DFT (r2SCAN) run on crystalline TiAlN2 deposited on a-Al2O3, with 7 O/nm² at the interface (remark: a learned potential made the glass; this method failed its lab check) finished: effective metal work function = 6.490 eV